{"compound": "FeSi2", "space_group": "Cmce", "method": "PBE", "ΔHf [eV atom⁻¹]": -0.44, "experiment": "formation enthalpy = -81.2 kJ/mol (β)"}
{"compound": "MgCdTe2", "space_group": "P3m1", "method": "r2SCAN+rVV10 and r2SCAN", "Fröhlich coupling constant α for electrons": 0.442, "electron polaron stabilization energy [meV]": 11, "electron polaron effective mass [m_e]": 0.15, "Fröhlich electron-phonon coupling parameter for holes": 0.998, "hole polaron binding energy [meV]": 26, "polaron-renormalised hole mass [m_e]": 1.1}
{"compound": "FeRh4ZnIn2", "space_group": "P4/mmm", "method": "rVV10", "ΔHf [eV atom⁻¹]": -0.29}
{"compound": "non-crystalline CH (atomic ratio C:H = 57:43, ρ = 2.481 g/cm³)", "method": "r2SCAN+rVV10", "remark": "a learned potential made the glass; the glass is under strong stress; this method failed its lab check; its conductivities tend to be low", "thermal conductivity at 300 K from Allen-Feldman theory [W/m-K]": 1.57, "thermal diffusivity at 300 K [mm²/s]": 0.797}
{"compound": "Cu2As2Se5", "space_group": "C2/m", "method": "r2SCAN+rVV10", "ΔHf [eV atom⁻¹]": -0.09}
{"compound": "Ti2NbV", "space_group": "F-43m", "method": "r2SCAN", "electronic density of states at the Fermi level N(EF) [per eV per atom]": 0.82}
{"compound": "Nb12O29", "space_group": "C2/m", "system": "(100)-plane biaxial strain: +1.6%, cell clamped out of plane", "method": "PBEsol", "calculated energy gap [eV]": 0.00}
{"compound": "Ti5MoCo4", "space_group": "P4/mmm", "system": "Hf_Ti center (site 2 of 3), 1 in every 20 substituted", "method": "PBEsol", "D(E) averaged from about 0.4 eV below to about 0.4 eV above EF [states/eV per atom]": 1.055}
{"compound": "La2RuAg", "space_group": "Fm-3m", "method": "r2SCAN", "number of 5d electrons per lanthanum atom in filled states": 2.2, "normalized first moment of the occupied La 5d projected density of states about EF [eV]": -2.00, "number of 4f electrons per lanthanum atom in filled states": 0.2, "normalized first moment of the occupied La 4f projected density of states about EF [eV]": -1.49, "number of 4d electrons per ruthenium atom in filled states": 7.5, "normalized first moment of the occupied Ru 4d projected density of states about EF [eV]": -1.54}
{"compound": "Tb3Ru2Ge3", "space_group": "Cmcm", "method": "r2SCAN", "stiffness matrix element C11 [GPa]": 194, "stiffness matrix element C12 [GPa]": 86.8, "stiffness matrix element C13 [GPa]": 61.8, "stiffness matrix element C22 [GPa]": 158, "stiffness matrix element C23 [GPa]": 59.1, "stiffness matrix element C33 [GPa]": 205}
{"compound": "Ca11GaP9", "space_group": "Iba2", "method": "r2SCAN", "mean atoms-in-molecules (AIM) charge on Ca [e]": 1.41, "mean atoms-in-molecules (AIM) charge on Ga [e]": 0.57, "mean atoms-in-molecules (AIM) charge on P [e]": -1.78}
{"compound": "BeCdGe2P4", "space_group": "I-4", "method": "derived from AMSET without the carriers' screening of phonons (r2SCAN's bands fitted to HSE06's, with spin-orbit coupling), and from the phonons' Boltzmann equation (r2SCAN)", "p-type zT_max at 600 K with κ_lat extrapolated from 300 K": 0.222}